Calculations on SrCa2AlO [P4/mmm] with DFT-r2SCAN yield a plasma frequency of 3.03 eV, a Fermi velocity v$_F$ (rms) of 3.96 ×10⁵ m/s, a ρ$_{0λ}$ product of 23.8 ×10⁻¹⁶ Ω m², a plasma frequency along the direction where it is lowest of 1.64 eV, a highest plasma frequency ω$_p$ in any direction of 3.53 eV and a resistivity × MFP along the best axis of 17.2 ×10⁻¹⁶ Ω m².
With DFT-r2SCAN, we obtain for orthorhombic Sc$_3$GeTe$_2$ [Fddd] a plasma frequency of 2.92 eV, a Fermi velocity v$_F$ (rms) of 4.33 ×10⁵ m/s, a ρ$_{0λ}$ product of 26.2 ×10⁻¹⁶ Ω m², a plasma frequency along the direction where it is lowest of 2.84 eV, a highest plasma frequency ω$_p$ in any direction of 2.98 eV and a resistivity × MFP along the best axis of 24.7 ×10⁻¹⁶ Ω m².
With DFT-r2SCAN, we obtain for cubic Ti$_7$GaN$_2$ [Fm-3m] a plasma frequency of 2.69 eV, a Fermi velocity v$_F$ (rms) of 2.33 ×10⁵ m/s, a ρ$_{0λ}$ product of 17.1 ×10⁻¹⁶ Ω m² and a transport spin polarisation of -25 %.
Calculations on monoclinic Sr$_6$Pd$_2$Cu [C2/m] with r²SCAN+rVV10 yield a plasma frequency of 2.95 eV, a Fermi velocity v$_F$ (rms) of 4.86 ×10⁵ m/s, a ρ$_{0λ}$ product of 28.7 ×10⁻¹⁶ Ω m², a plasma frequency along the direction where it is lowest of 2.56 eV, a highest plasma frequency ω$_p$ in any direction of 3.52 eV and a resistivity × MFP along the best axis of 21.1 ×10⁻¹⁶ Ω m².
With DFT-r2SCAN, we obtain for Nb6NiRu5 [C2/m] a plasma frequency of 3.23 eV, a Fermi velocity v$_F$ (rms) of 3.02 ×10⁵ m/s, a ρ$_{0λ}$ product of 16.1 ×10⁻¹⁶ Ω m², a plasma frequency along the direction where it is lowest of 2.90 eV, a highest plasma frequency ω$_p$ in any direction of 3.50 eV and a resistivity × MFP along the best axis of 13.7 ×10⁻¹⁶ Ω m².
Calculations on rhombohedral CeMg$_2$Ni$_9$ [R-3m] with DFT-r2SCAN yield a plasma frequency of 2.54 eV, a Fermi velocity v$_F$ (rms) of 2.12 ×10⁵ m/s, a ρ$_{0λ}$ product of 19.3 ×10⁻¹⁶ Ω m², a plasma frequency along the direction where it is lowest of 2.11 eV, a highest plasma frequency ω$_p$ in any direction of 2.73 eV and a resistivity × MFP along the best axis of 17.8 ×10⁻¹⁶ Ω m².
Calculations on monoclinic La$_8$CoNi$_2$Rh [P2/m] with DFT-r2SCAN yield a plasma frequency of 2.24 eV, a Fermi velocity v$_F$ (rms) of 2.74 ×10⁵ m/s, a ρ$_{0λ}$ product of 29.6 ×10⁻¹⁶ Ω m², a plasma frequency along the direction where it is lowest of 1.94 eV, a highest plasma frequency ω$_p$ in any direction of 2.61 eV and a resistivity × MFP along the best axis of 22.7 ×10⁻¹⁶ Ω m².
With DFT-r2SCAN, we obtain for orthorhombic NiPd$_4$Ag$_2$ [Cmmm] a plasma frequency of 6.15 eV, a Fermi velocity v$_F$ (rms) of 6.51 ×10⁵ m/s, a ρ$_{0λ}$ product of 9.72 ×10⁻¹⁶ Ω m², a plasma frequency along the direction where it is lowest of 5.33 eV, a highest plasma frequency ω$_p$ in any direction of 6.52 eV and a resistivity × MFP along the best axis of 8.26 ×10⁻¹⁶ Ω m².
With DFT-r2SCAN, we obtain for tetragonal Ta$_3$WRu$_2$ [P4/mmm] a plasma frequency of 4.02 eV, a Fermi velocity v$_F$ (rms) of 4.32 ×10⁵ m/s, a ρ$_{0λ}$ product of 14.5 ×10⁻¹⁶ Ω m², a plasma frequency along the direction where it is lowest of 3.07 eV, a highest plasma frequency ω$_p$ in any direction of 4.43 eV and a resistivity × MFP along the best axis of 11.9 ×10⁻¹⁶ Ω m².
Calculations on Ni8Al2P [Immm] with DFT-r2SCAN yield a plasma frequency of 3.52 eV, a Fermi velocity v$_F$ (rms) of 3.09 ×10⁵ m/s, a ρ$_{0λ}$ product of 14.2 ×10⁻¹⁶ Ω m², a plasma frequency along the direction where it is lowest of 2.89 eV, a highest plasma frequency ω$_p$ in any direction of 3.83 eV and a resistivity × MFP along the best axis of 11.4 ×10⁻¹⁶ Ω m².
With DFT-r2SCAN, we obtain for cubic YNiPdIn [F-43m] a plasma frequency of 5.49 eV, a Fermi velocity v$_F$ (rms) of 6.14 ×10⁵ m/s and a ρ$_{0λ}$ product of 10.3 ×10⁻¹⁶ Ω m².
Calculations on orthorhombic Sr$_3$Sc$_2$In$_9$ [Immm] with DFT-r2SCAN yield a plasma frequency of 2.74 eV, a Fermi velocity v$_F$ (rms) of 4.27 ×10⁵ m/s, a ρ$_{0λ}$ product of 30.3 ×10⁻¹⁶ Ω m², a plasma frequency along the direction where it is lowest of 2.62 eV, a highest plasma frequency ω$_p$ in any direction of 2.91 eV and a resistivity × MFP along the best axis of 29.3 ×10⁻¹⁶ Ω m².
With DFT-r2SCAN, we obtain for rhombohedral Sc$_2$MgO [R-3m] a plasma frequency of 3.10 eV, a Fermi velocity v$_F$ (rms) of 3.10 ×10⁵ m/s, a ρ$_{0λ}$ product of 17.6 ×10⁻¹⁶ Ω m², a plasma frequency along the direction where it is lowest of 2.66 eV, a highest plasma frequency ω$_p$ in any direction of 3.29 eV and a resistivity × MFP along the best axis of 16.2 ×10⁻¹⁶ Ω m².
With r²SCAN+U+rVV10, we obtain for monoclinic Na$_3$Mn$_2$Cl$_8$ [C2/m] a plasma frequency of 0.83 eV, a Fermi velocity v$_F$ (rms) of 0.99 ×10⁵ m/s, a ρ$_{0λ}$ product of 78.2 ×10⁻¹⁶ Ω m², a plasma frequency along the direction where it is lowest of 0.68 eV, a highest plasma frequency ω$_p$ in any direction of 0.98 eV and a resistivity × MFP along the best axis of 61.4 ×10⁻¹⁶ Ω m².
With DFT-r2SCAN, we obtain for V4Ru5Ge [P4/mmm] a plasma frequency of 3.88 eV, a Fermi velocity v$_F$ (rms) of 2.99 ×10⁵ m/s, a ρ$_{0λ}$ product of 11.2 ×10⁻¹⁶ Ω m², a plasma frequency along the direction where it is lowest of 2.13 eV, a highest plasma frequency ω$_p$ in any direction of 4.50 eV and a resistivity × MFP along the best axis of 8.58 ×10⁻¹⁶ Ω m².
With DFT-r2SCAN, we obtain for tetragonal Ti$_2$CrRu [P4/mmm] a plasma frequency of 4.93 eV, a Fermi velocity v$_F$ (rms) of 3.79 ×10⁵ m/s, a ρ$_{0λ}$ product of 8.87 ×10⁻¹⁶ Ω m², a plasma frequency along the direction where it is lowest of 4.75 eV, a highest plasma frequency ω$_p$ in any direction of 5.26 eV and a resistivity × MFP along the best axis of 7.40 ×10⁻¹⁶ Ω m².
Calculations on Pt3InB [R-3m] with DFT-r2SCAN yield a plasma frequency of 5.34 eV, a Fermi velocity v$_F$ (rms) of 8.61 ×10⁵ m/s, a ρ$_{0λ}$ product of 15.7 ×10⁻¹⁶ Ω m², a plasma frequency along the direction where it is lowest of 4.34 eV, a highest plasma frequency ω$_p$ in any direction of 6.92 eV and a resistivity × MFP along the best axis of 9.55 ×10⁻¹⁶ Ω m².
Calculations on orthorhombic La$_4$Te$_2$S$_3$ [Cmce] with r²SCAN+rVV10 yield a plasma frequency of 1.01 eV, a Fermi velocity v$_F$ (rms) of 2.25 ×10⁵ m/s, a ρ$_{0λ}$ product of 116 ×10⁻¹⁶ Ω m², a plasma frequency along the direction where it is lowest of 0.72 eV, a highest plasma frequency ω$_p$ in any direction of 1.13 eV and a resistivity × MFP along the best axis of 90.6 ×10⁻¹⁶ Ω m².
Calculations on tetragonal BaIrGeBi [P4/nmm] with r²SCAN+rVV10 yield a plasma frequency of 5.21 eV, a Fermi velocity v$_F$ (rms) of 9.36 ×10⁵ m/s, a ρ$_{0λ}$ product of 22.2 ×10⁻¹⁶ Ω m², a plasma frequency along the direction where it is lowest of 0.68 eV, a highest plasma frequency ω$_p$ in any direction of 6.36 eV and a resistivity × MFP along the best axis of 15.1 ×10⁻¹⁶ Ω m².
With DFT-r2SCAN, we obtain for Co2Ni3Pt4 [C2/m] a plasma frequency of 5.51 eV, a Fermi velocity v$_F$ (rms) of 4.44 ×10⁵ m/s, a ρ$_{0λ}$ product of 9.45 ×10⁻¹⁶ Ω m², a plasma frequency along the direction where it is lowest of 4.41 eV, a highest plasma frequency ω$_p$ in any direction of 6.62 eV and a resistivity × MFP along the best axis of 6.12 ×10⁻¹⁶ Ω m².
With DFT-r2SCAN, we obtain for tetragonal LaRhAu$_2$ [I4/mmm] a plasma frequency of 3.67 eV, a Fermi velocity v$_F$ (rms) of 7.29 ×10⁵ m/s, a ρ$_{0λ}$ product of 27.2 ×10⁻¹⁶ Ω m², a plasma frequency along the direction where it is lowest of 3.66 eV, a highest plasma frequency ω$_p$ in any direction of 3.69 eV and a resistivity × MFP along the best axis of 27.2 ×10⁻¹⁶ Ω m².
With DFT-r2SCAN, we obtain for monoclinic Y$_6$SeS$_5$ [C2/m] a plasma frequency of 4.51 eV, a Fermi velocity v$_F$ (rms) of 6.62 ×10⁵ m/s, a ρ$_{0λ}$ product of 17.2 ×10⁻¹⁶ Ω m², a plasma frequency along the direction where it is lowest of 3.50 eV, a highest plasma frequency ω$_p$ in any direction of 5.02 eV and a resistivity × MFP along the best axis of 14.3 ×10⁻¹⁶ Ω m².
Calculations on tetragonal Nb$_2$Mn [I4/mmm] with DFT-r2SCAN yield a plasma frequency of 5.63 eV, a Fermi velocity v$_F$ (rms) of 6.32 ×10⁵ m/s, a ρ$_{0λ}$ product of 10.4 ×10⁻¹⁶ Ω m², a plasma frequency along the direction where it is lowest of 4.58 eV, a highest plasma frequency ω$_p$ in any direction of 6.09 eV and a resistivity × MFP along the best axis of 8.89 ×10⁻¹⁶ Ω m².
Calculations on orthorhombic BiIn$_2$WO$_8$ [Cmmm] with DFT-r2SCAN yield a plasma frequency of 2.87 eV, a Fermi velocity v$_F$ (rms) of 5.84 ×10⁵ m/s, a ρ$_{0λ}$ product of 35.8 ×10⁻¹⁶ Ω m², a plasma frequency along the direction where it is lowest of 0.09 eV, a highest plasma frequency ω$_p$ in any direction of 3.57 eV and a resistivity × MFP along the best axis of 22.4 ×10⁻¹⁶ Ω m².
With DFT-r2SCAN, we obtain for tetragonal SrIn$_5$Al [P4/mmm] a plasma frequency of 6.23 eV, a Fermi velocity v$_F$ (rms) of 10.3 ×10⁵ m/s, a ρ$_{0λ}$ product of 14.1 ×10⁻¹⁶ Ω m², a plasma frequency along the direction where it is lowest of 6.03 eV, a highest plasma frequency ω$_p$ in any direction of 6.34 eV and a resistivity × MFP along the best axis of 14.0 ×10⁻¹⁶ Ω m².
With DFT-r2SCAN, we obtain for hexagonal MgAu$_2$Al [P6$_3$/mmc] a plasma frequency of 6.50 eV, a Fermi velocity v$_F$ (rms) of 12.0 ×10⁵ m/s, a ρ$_{0λ}$ product of 14.3 ×10⁻¹⁶ Ω m², a plasma frequency along the direction where it is lowest of 5.01 eV, a highest plasma frequency ω$_p$ in any direction of 7.14 eV and a resistivity × MFP along the best axis of 12.1 ×10⁻¹⁶ Ω m².
With DFT-r2SCAN, we obtain for Ti5Mn4Ga [P4/mmm] a plasma frequency of 3.40 eV, a Fermi velocity v$_F$ (rms) of 3.03 ×10⁵ m/s, a ρ$_{0λ}$ product of 14.3 ×10⁻¹⁶ Ω m², a plasma frequency along the direction where it is lowest of 2.14 eV, a highest plasma frequency ω$_p$ in any direction of 3.87 eV and a resistivity × MFP along the best axis of 10.8 ×10⁻¹⁶ Ω m².
Calculations on rhombohedral ZrAu$_4$Zn$_3$ [R-3m] with DFT-r2SCAN yield a plasma frequency of 5.42 eV, a Fermi velocity v$_F$ (rms) of 6.92 ×10⁵ m/s, a ρ$_{0λ}$ product of 12.1 ×10⁻¹⁶ Ω m², a plasma frequency along the direction where it is lowest of 5.18 eV, a highest plasma frequency ω$_p$ in any direction of 5.53 eV and a resistivity × MFP along the best axis of 11.7 ×10⁻¹⁶ Ω m².
Calculations on rhombohedral MgCu$_9$Sb$_2$ [R-3m] with DFT-r2SCAN yield a plasma frequency of 4.04 eV, a Fermi velocity v$_F$ (rms) of 6.23 ×10⁵ m/s, a ρ$_{0λ}$ product of 19.8 ×10⁻¹⁶ Ω m², a plasma frequency along the direction where it is lowest of 3.69 eV, a highest plasma frequency ω$_p$ in any direction of 4.66 eV and a resistivity × MFP along the best axis of 15.4 ×10⁻¹⁶ Ω m².
Calculations on La4BiSe3 [I4/mmm] with r²SCAN+rVV10 yield a plasma frequency of 4.27 eV, a Fermi velocity v$_F$ (rms) of 6.21 ×10⁵ m/s, a ρ$_{0λ}$ product of 17.3 ×10⁻¹⁶ Ω m², a plasma frequency along the direction where it is lowest of 3.85 eV, a highest plasma frequency ω$_p$ in any direction of 4.47 eV and a resistivity × MFP along the best axis of 16.2 ×10⁻¹⁶ Ω m².
With DFT-r2SCAN, we obtain for MnRh4In3 [P4/mmm] a plasma frequency of 4.09 eV, a Fermi velocity v$_F$ (rms) of 7.38 ×10⁵ m/s, a ρ$_{0λ}$ product of 23.9 ×10⁻¹⁶ Ω m², a plasma frequency along the direction where it is lowest of 4.00 eV, a highest plasma frequency ω$_p$ in any direction of 4.14 eV and a resistivity × MFP along the best axis of 23.4 ×10⁻¹⁶ Ω m².
Calculations on TiNi2Cu [Pmmn] with DFT-r2SCAN yield a plasma frequency of 4.20 eV, a Fermi velocity v$_F$ (rms) of 3.97 ×10⁵ m/s, a ρ$_{0λ}$ product of 11.8 ×10⁻¹⁶ Ω m², a plasma frequency along the direction where it is lowest of 3.08 eV, a highest plasma frequency ω$_p$ in any direction of 4.81 eV and a resistivity × MFP along the best axis of 9.27 ×10⁻¹⁶ Ω m².